Co2ZnAl3 in P4/mmm, (101) slab, 10.9 Å thick layer by PBEsol+DMFT → Sommerfeld coefficient γ 17.292 mJ/(mol K²)
YPdGa2 in Cmcm by PBEsol+DMFT → Sommerfeld coefficient γ 4.020 mJ/(mol K²)
ZrNi5As in P4/mmm, in the unit cell of ZrPd5As by PBEsol+DMFT → Sommerfeld coefficient γ 17.010 mJ/(mol K²)
ZrMoGeS6 in P3m1 by PBEsol+DMFT → Sommerfeld coefficient γ 5.238 mJ/(mol K²)